Formula; Symmetry; Theory; Work of adhesion to GaN(10−10) by r2SCAN [J/m²]; Wetting ratio with GaN(10−10) by r2SCAN
Ti₅NbC₃; C2/m, monoclinic; r²SCAN; 3.07; 0.51